r²SCAN gives (NH₄)₃KSn₄F₁₂ (P1) a self-trapping energy for holes of 1.41 eV and an ε_STH − ε_VBM of 3.21 eV.

r²SCAN gives MgCdZn2Te4 (I-42m) (remark: no self-trapped carrier was found) a self-trapping energy for holes of 0.00 eV.